DFT results

We ran r²SCAN+rVV10 on R-3m Bi(0001) grown on P-3m1 HfSe2(0001) (remark: this method failed a lab check: work of separation) and found that its interface separation energy is 0.33 J/m².